Computed values

According to r2SCAN meta-GGA, Ta2NiZn3 in P63/mmc, hexagonal has a states at the Fermi level per eV per atom of its element (Ta 5d) of 1.16, a states at the Fermi level per eV per atom of its element (Ni 3d) of 0.77 and a states at the Fermi level per eV per atom of its element (Zn 3d) of 0.023.
At the r2SCAN, against HSE06's band edges level, S-site P (P_S) in Cd4ZnS5 in R3m, rhombohedral shows a defect's donor level, below the conduction-band bottom of 1.36 eV, a defect's deepest level, from the nearer band edge of 0.84 eV, a defect's acceptor level, above the valence-band top of 0.84 eV, a defect's classical barrier to capture of 0.60 eV and a peak energy of the acceptor's emission of 0.97 eV.
According to r2SCAN+rVV10, LaRh2(100) on a LaCuOS(001) substrate has a shortest distance across of 2.37 Å and an interface dipole of -1.46 eV.
According to r2SCAN meta-GGA, Ca3Al2(SeO3)6 in R-3c has a mean Bader basin volume (Ca) of 12.0 Å³, a mean Bader basin volume (Al) of 3.2 Å³, a mean Bader basin volume (Se) of 15.3 Å³ and a mean Bader basin volume (O) of 14.3 Å³.